Computed values

We ran PBEsol with the coupling to phonons on hexagonal PbPt and found that its Sommerfeld coefficient is 4.32 mJ/(mol K²).
We ran r2SCAN meta-GGA on Bi2In3O8 (space group C2/m) and found that its ⟨V_Bader⟩(Bi) is 18.9 Å^3, its ⟨V_Bader⟩(In) is 11.6 Å^3 and its ⟨V_Bader⟩(O) is 14.6 Å^3.
When Bi₂Sc₆Sb₃Te (space group #12) is calculated with r²SCAN+rVV10, the real part ε1 of the complex permittivity for 633 nm light is 9.7 and the imaginary part of the dielectric function at 633 nm is 14.
We ran r²SCAN+U on AlFeCu₂O₅ (space group #9) and found that its maximum local magnetic moment is 3.81 μ_B, its magnetization is 0.00 T and its E(lowest non-FM order) − E(FM) is -90 meV per magnetic atom.
We ran r²SCAN with hybrid band edges on amorphous Si0.9Zr0.1O1.22N0.52 on 4H-SiC (remark: a learned potential made the glass; this method failed a lab check: barrier for electrons) and found that its CBO (Si₀.₉Zr₀.₁O₁.₂₂N₀.₅₂ relative to 4H-SiC) is 2.279 eV.
We ran r2SCAN meta-GGA on La2PtCu5 (space group Cmcm) and found that its interband ε2 at 0.5 eV is 92, its interband ε2 at 0.75 eV is 57, its interband ε2 at 1 eV is 42, its interband ε2 at 1.25 eV is 30, its interband ε2 at 1.5 eV is 20 and its interband ε2 at 2 eV is 13.
We ran r2SCAN meta-GGA on Ba3Ti2O7 (space group Imm2) (-1% biaxial strain in the (010) plane) and found that its a is 3.961 angstrom, its cell parameter along the b axis is 21.47 angstrom, its c-axis lattice parameter is 3.999 angstrom, its density is 6.053 g/cm^3, its mean NN distance is 2.162 angstrom and its minimum first-shell coordination distance d_min of Ba is 2.751 angstrom.
We ran HSE06 hybrid DFT on the inner-shell 3d5/2 electrons of Y atoms in PdY (space group #63) and found that its core-level binding energy referenced to the Fermi level is 155.29 eV.
We ran r2SCAN meta-GGA on β-Zr₂N₂S (at 600 K) and found that its median mean free path of heat-carrying phonons is 16 nm, its median velocity of the phonons responsible for heat conduction is 3.5 km s⁻¹ and its τ_median of heat-conducting phonons is 4.3 ps.
When interstitial As in BaSr2As2 (space group P-3m1) is calculated with r²SCAN+rVV10 with HSE06 band edges, the double acceptor level (−/2−) above Ev is 1.49 eV, the double acceptor level (−/2−) below Ec is 0.53 eV, the triple acceptor level (2−/3−) above Ev is 1.64 eV and the triple acceptor level (2−/3−) below Ec is 0.39 eV.
We ran r2SCAN meta-GGA on HfPd6Ga (space group P4/mmm) and found that its real part ε1 of the complex permittivity for 633 nm light is 7.6 and its imaginary part of the dielectric function at 633 nm is 34.
We ran HSE06 hybrid DFT on VMgTlBr₆ (space group #5) and found that its maximum absolute local magnetic moment on V (atomic-sphere integration) is 1.84 μ_B.